First-principles data

| crystal | space group | case | method | remark | formation energy per atom [eV per atom] | measured |
|---|---|---|---|---|---|---|
| La2MgGa | P4/mmm | - | r²SCAN | - | -0.4 | - |
| Sr2Cu2NpSe5 | C2/m | - | r²SCAN+rVV10 | - | -1.5 | - |
| Ge4SSeTe2 | R3m | - | rev-vdW-DF2 | - | -0.1 | - |
| Y5Ge4Se14 | P1 | - | r²SCAN+rVV10 | - | -1.3 | - |
| SrGe2O5 | P-1 | - | PBE0 | - | -2.1 | - |
| Tl2RuW3O12 | C2/m | - | r²SCAN | - | -1.9 | - |
| Ta2Nb2C3S2 | R-3m | - | r²SCAN+D4 | - | -0.9 | - |
| Rb3NaAu2Bi2 | Pm | - | PBEsol+D3(BJ) | doubtful: it includes the strain energy of another functional's geometry | -0.3 | - |
| NiPdPtGa | Pmmm | - | r²SCAN | - | -0.4 | - |
| cubic BAs | - | - | HSE06+D3 | - | -0.1 | - |
| Sc2InGaO6 | R-3 | R-3 order with 33% unlike pairs | LDA | doubtful: it includes the strain energy of another functional's geometry | -2.9 | - |
| TaWReBe | F-43m | - | r²SCAN | - | 0.3 | - |
| CaBe3O4 | Ama2 | - | HSE | - | -2.8 | - |
| LaRh2Ga3 | P6/mmm | - | r²SCAN | - | -0.8 | - |
| Sc2FeGa3 | P-1 | - | r²SCAN | - | -0.5 | - |
| rock salt AlSb | Fm-3m | - | r²SCAN+rVV10 | - | 0.0 | AlSb (zincblende, F-43m): formation enthalpy -50.2 kJ/mol (300 K) |
| W4Mo2C3Si3 | P3m1 | - | LDA | - | -0.1 | - |
| Yb8Tl3 | P-1 | - | r²SCAN | - | -0.3 | - |
| PaPuS4 | P4/mmm | - | r²SCAN | - | -2.0 | - |
| Pd5Ag2 | C2/c | - | HSE | doubtful: it includes the strain energy of another functional's geometry | 0.0 | - |
| BaGaSe2 | C2/m | - | r²SCAN | - | -1.5 | - |
| Au3NiIn2 | P3m1 | - | GGA-PBEsol | - | 0.0 | - |
| Ba5In2Hf2O11F2 | I4/mmm | - | r²SCAN | - | -3.2 | - |
| MnFe3Al4 | P4/mmm | - | r²SCAN | - | -0.3 | - |
| ZnInF3 | Cmcm | - | r²SCAN+rVV10 | - | -2.3 | - |
| LaVNO | P4/mmm | - | r²SCAN | - | -1.7 | - |
| Ca3GeSe3S | R3m | - | r²SCAN+rVV10 | - | -1.8 | - |
| Sr4Mn4Sn3Ge | I4mm | - | MACE-MPA-0 (machine-learned potential) | not the ground state | -0.3 | - |
| La2InTe | R-3m | - | r²SCAN | - | -1.2 | - |
| K2AuSb | Cmcm | - | r²SCAN+rVV10 | - | -0.6 | - |
| La2MnPd3P4 | P-4m2 | - | GGA-PBEsol | not the ground state | -1.0 | - |
| C8H11N9O5 | P21/m | - | r²SCAN+rVV10 | - | -0.2 | - |